Simulation summary

Calculations on Mg2CoIn8 (P4/mmm, #123) with r2SCAN meta-GGA yield an energy above hull (E_hull) of 50 meV per atom, an E_coh of 2.50 eV/atom, a density of states at the Fermi level of 0.40 per eV per atom, an unrenormalised electronic heat capacity coefficient of 10.3 mJ/(mol K²) and a calculated density of 6.82 g cm⁻³. With PBEsol+DMFT, we obtain for Fe3Si2 (R-3m, #166) an electronic specific heat coefficient Cel/T of 57.50 mJ/(mol K²). Calculations on Ba6RhS (R-3, #148) with r2SCAN meta-GGA yield an energy above hull (E_hull) of 90 meV per atom, an E_coh of 3.23 eV/atom, a density of states at the Fermi level of 0.70 per eV per atom, an unrenormalised electronic heat capacity coefficient of 13.20 mJ/(mol K²) and a calculated density of 4.02 g cm⁻³. With r2SCAN meta-GGA, we obtain for V2W4Al3C3 (C2/c) an energy above hull (E_hull) of 102 meV per atom, an E_coh of 6.45 eV/atom, a density of states at the Fermi level of 0.65 per eV per atom, an unrenormalised electronic heat capacity coefficient of 18.5 mJ/(mol K²), a calculated density of 10.36 g cm⁻³ and a formation energy with SOC of -0.196 eV/atom. With PBEsol+DMFT, we obtain for TaMoAu2 (Cmmm, #65) an electronic specific heat coefficient Cel/T of 9.200 mJ/(mol K²). Calculations on AgInS2 (P3m1) with r2SCAN meta-GGA yield a minimum optical phonon frequency ω_min at the Γ point (imaginary modes negative) of 47.50 cm-1, a coefficient of linear expansion at 300 K averaged over the three principal axes of 15.37 ppm/°C, a basal-plane linear expansion coefficient α⊥ at 300 K of 12.73 ppm/°C, a c-axis coefficient of thermal expansion (CTE) at 300 K of 20.65 ppm/°C, a thermodynamic Grüneisen parameter γth at 300 K of 1.827 and a heat capacity at constant pressure (300 K) of 96.00 J/(mol K). Calculations on β-Ca(BH4)2 (P42/m, #84) with r2SCAN meta-GGA yield an isochoric molar heat capacity at 50 K of 19 J/(mol K), an isochoric molar heat capacity at 100 K of 51 J/(mol K), an isochoric molar heat capacity at 200 K of 90 J/(mol K), an isochoric molar heat capacity at 298 K of 114 J/(mol K), an isochoric molar heat capacity at 600 K of 169 J/(mol K) and an isochoric molar heat capacity at 1000 K of 214 J/(mol K). With PBEsol+DMFT, we obtain for the (101) surface of Zr3RuFe2 (P4/mmm) (9.0 Å film) an electronic specific heat coefficient Cel/T of 22.800 mJ/(mol K²). With r2SCAN meta-GGA, we obtain for Ga2AlPSb2 (Imm2) a minimum optical phonon frequency ω_min at the Γ point (imaginary modes negative) of 58.20 cm-1, a coefficient of linear expansion at 300 K averaged over the three principal axes of 5.250 ppm/°C, a thermodynamic Grüneisen parameter γth at 300 K of 0.677, a heat capacity at constant pressure (300 K) of 137.64 J/(mol K) and an entropy at 298.15 K of 194.52 J/(mol K). With r2SCAN meta-GGA, we obtain for RbCu2SnF8 (P-1) an energy above hull (E_hull) of 93 meV per atom, an E_coh of 3.85 eV/atom, a density of states at the Fermi level of 0.27 per eV per atom, an unrenormalised electronic heat capacity coefficient of 7.8 mJ/(mol K²), a calculated density of 4.28 g cm⁻³ and a formation energy with SOC of -2.280 eV/atom. Calculations on Mn3V3Se8 (R-3m, #166) with r2SCAN meta-GGA yield an energy above hull (E_hull) of 39 meV per atom, an E_coh of 4.05 eV/atom, a density of states at the Fermi level of 0.62 per eV per atom, an unrenormalised electronic heat capacity coefficient of 20.3 mJ/(mol K²) and a calculated density of 5.14 g cm⁻³. Calculations on a-La0.3Zr0.29Al0.24Hf0.17O1.73 with r²SCAN+rVV10 (remark: a learned potential made the glass) yield a vibrational entropy S_vib at 300 K of 2.42 k_B per atom and a ZPE of 67.7 meV per atom. With r2SCAN meta-GGA, we obtain for V3Zn3N (Fd-3m, #227) an energy above hull (E_hull) of 48 meV per atom, an E_coh of 3.82 eV/atom, a density of states at the Fermi level of 0.65 per eV per atom, an unrenormalised electronic heat capacity coefficient of 10.78 mJ/(mol K²) and a calculated density of 7.23 g cm⁻³. Calculations on VFe6Al5 (C2/m, #12) with r2SCAN meta-GGA yield an energy above hull (E_hull) of 72 meV per atom, an E_coh of 4.40 eV/atom, a density of states at the Fermi level of 0.43 per eV per atom, an unrenormalised electronic heat capacity coefficient of 12.1 mJ/(mol K²) and a calculated density of 5.93 g cm⁻³. With r2SCAN meta-GGA, we obtain for KAuO2 (Pmmm, #47) a S_vib(50 K) of 13.2 J/(mol K), a S_vib(100 K) of 37.2 J/(mol K), a S_vib(200 K) of 76.8 J/(mol K), a S_vib(298 K) of 107.2 J/(mol K), a S_vib(600 K) of 169.6 J/(mol K) and a S_vib(1000 K) of 218.8 J/(mol K). With r2SCAN meta-GGA, we obtain for Na4InNp3S8 (R-3m, #166) an energy above hull (E_hull) of 27 meV per atom, an E_coh of 4.41 eV/atom, a density of states at the Fermi level of 0.17 per eV per atom, an unrenormalised electronic heat capacity coefficient of 6.6 mJ/(mol K²), a calculated density of 5.20 g cm⁻³ and a formation energy with SOC of -1.658 eV/atom. With PBEsol+DMFT, we obtain for RhPdGa(100) surface (I4mm, #107) (11.6 Å film) an electronic specific heat coefficient Cel/T of 6.060 mJ/(mol K²). With self-consistent phonons (a learned potential corrected by r²SCAN, on DFT's structure as the potential relaxed it when warm), we obtain for LaRh3P (P4mm) (temperature: 300) a SCPH phonon entropy Sph(300 K) from an ML potential with an r²SCAN correction of 173.0 J/(mol K), a temperature above which the structure is dynamically stable by SCPH with a machine-learning potential corrected to r2SCAN of 0.0 K and a degree of anharmonicity σ at 300 K from SCPH with a machine-learned potential corrected to r2SCAN, neglecting zero-point vibrations of 0.20. Calculations on CrRh3 (Pmmn, #59) with PBEsol+DMFT yield an electronic specific heat coefficient Cel/T of 14.268 mJ/(mol K²). Calculations on AcCdPO (P4/nmm, #129) with r²SCAN, harmonic yield a first phonon band gap edge ratio from r2SCAN (upper/lower, 1 when there is no gap) of 1.11, an E_ZPE (r2SCAN) of 35.9 meV per atom and a vibrational entropy S_vib at 298 K (r2SCAN) of 132.8 J/(mol K). Calculations on Ag2MgSiSe3S (Cm, #8) with r2SCAN meta-GGA yield an isochoric molar heat capacity at 50 K of 72.8 J/(mol K), an isochoric molar heat capacity at 100 K of 124.0 J/(mol K), an isochoric molar heat capacity at 200 K of 168.0 J/(mol K), an isochoric molar heat capacity at 298 K of 183.2 J/(mol K), an isochoric molar heat capacity at 600 K of 195.2 J/(mol K) and an isochoric molar heat capacity at 1000 K of 197.6 J/(mol K). Calculations on Ca3Mg2Ag4 (C2/m, #12) with r2SCAN meta-GGA yield an energy above hull (E_hull) of 28 meV per atom, an E_coh of 2.59 eV/atom, a density of states at the Fermi level of 0.51 per eV per atom, an unrenormalised electronic heat capacity coefficient of 10.89 mJ/(mol K²) and a calculated density of 4.43 g cm⁻³. Calculations on Ba2RhO3F (P4/nmm, #129) with r2SCAN meta-GGA yield a S_vib(50 K) of 18.2 J/(mol K), a S_vib(100 K) of 62.3 J/(mol K), a S_vib(200 K) of 140.7 J/(mol K), a S_vib(298 K) of 198.1 J/(mol K), a S_vib(600 K) of 310.8 J/(mol K) and a S_vib(1000 K) of 398.3 J/(mol K). With r2SCAN meta-GGA, we obtain for YMgPd4In2 (R-3m, #166) an energy above hull (E_hull) of 18 meV per atom, an E_coh of 4.15 eV/atom, a density of states at the Fermi level of 0.32 per eV per atom, an unrenormalised electronic heat capacity coefficient of 5.92 mJ/(mol K²) and a calculated density of 8.88 g cm⁻³.